Within SOGGA, LiCuAl2O4 (space group R-3m) (1 + 1 superlattice) is found to have an ε∞ (isotropic average) of 4.357 and a zero-frequency electronic refractive index (directional average) of 2.087. Within r²SCAN+D4, MgCdSeTe (space group Cc) is found to have an ε∞ (isotropic average) of 5.653 and a zero-frequency electronic refractive index (directional average) of 2.378.